| compound | space group | functional | magnetisation μ0M in r2SCAN [T] |
|---|---|---|---|
| Co$_3$Pt$_4$Sb | I4/mmm | DFT (r2SCAN) | 0.00 |